orthorhombic Sr₃Pt₄As₄ (space group Pmmm, #47); r²SCAN; permittivity at 633 nm (ε1): -0.50; permittivity at 633 nm (ε2): 11
CaYPd2 (space group P4/mmm); r²SCAN; permittivity at 633 nm (ε1): -9.5; permittivity at 633 nm (ε2): 7.7
tetragonal Y₅Zn₄In (space group P4/mmm, #123); r²SCAN; permittivity at 633 nm (ε1): 1.8; permittivity at 633 nm (ε2): 20
rhombohedral Pt₂Bi₃ (space group R3̄c, #167); r2SCAN+rVV10; permittivity at 633 nm (ε1): -11; permittivity at 633 nm (ε2): 24
monoclinic Sc₆GeSi₂S₃ (space group C2/m, #12); r²SCAN; permittivity at 633 nm (ε1): 3.4; permittivity at 633 nm (ε2): 14
WAl12 (space group Im-3); r²SCAN; permittivity at 633 nm (ε1): -11; permittivity at 633 nm (ε2): 47
La2Ni4ZnSn3 (space group P-4m2); r²SCAN; permittivity at 633 nm (ε1): -3.0; permittivity at 633 nm (ε2): 13
tetragonal ordered YPd₂In₀.₅Ga₁.₅ (space group P4̄m2, #115); r²SCAN; permittivity at 633 nm (ε1): -8.6; permittivity at 633 nm (ε2): 9.7